Calculated properties

## WMo2 (Fd-3m)
optB86b-vdW results
volume of the conventional unit cell: 385.5 Å³
number of atoms in the cell: 24
volume per atom: 16.06 Å³

## orthorhombic HfNbSi (#46)
hybrid DFT (HSE06) results
volume of the conventional unit cell: 207.3 Å³
number of formula units Z: 4

## HfTa2WC4 (P2/m)
DFT (PBEsol) results
volume of the conventional unit cell: 176.1 Å³
number of formula units Z: 2

## orthorhombic HfZrPd₄ (#65)
HISS results
volume of the conventional unit cell: 203.6 Å³
number of formula units Z: 2
volume per atom: 16.96 Å³

## monoclinic K₂Pd₂US₄ (#12)
DFT (r2SCAN) results
volume of the conventional unit cell (18 atoms): 411.8 Å³

## monoclinic niobium diantimonide (NbSb₂) (#12)
DFT (r2SCAN) results
volume of the conventional unit cell (12 atoms): 274.9 Å³

## LaIrCu (Imma)
hybrid DFT (HSE06) results
volume of the conventional unit cell: 221.4 Å³
number of atoms in the cell: 12

## hexagonal dipotassium sulfide (K₂S) (#194)
r²SCAN+rVV10 results
volume of the conventional unit cell: 165.5 Å³
number of formula units Z: 2

## rhombohedral PbHgO₃ (#167)
DFT (PBEsol) results
volume of the conventional unit cell (hexagonal axes): 422.1 Å³
number of atoms in the cell: 30

## rhombohedral HgInPTe (#160)
PET-MAD-S 1.6 (machine-learned potential) results
volume of the conventional unit cell (hexagonal axes): 359.0 Å³
number of formula units Z: 3

## tetragonal Ge₂SSe (#141)
DFT (r2SCAN) results
volume of the conventional unit cell: 334.6 Å³
number of formula units Z: 4

## monoclinic PbGeAs₂O₈ (#12)
hybrid DFT (HSE06) results
volume of the conventional unit cell (Z = 2): 325.0 Å³
volume per atom: 13.54 Å³

## monoclinic C₂H₈CuMoN₂O₄ (#14)
r²SCAN+rVV10 results
volume of the conventional unit cell: 653.0 Å³
number of formula units Z: 4

## cubic RhAsTe (#198)
MS-B86bl results
volume of the conventional unit cell (12 atoms): 234.8 Å³

## monoclinic BaSeP₂O₈ (#12)
DFT (PBEsol) results
volume of the conventional unit cell (Z = 2): 333.0 Å³
volume per atom: 13.88 Å³

## tetragonal Ru₂IrO₆ (#136)
DFT (PBE) results
volume of the conventional unit cell (Z = 2): 192.8 Å³
volume per atom: 10.71 Å³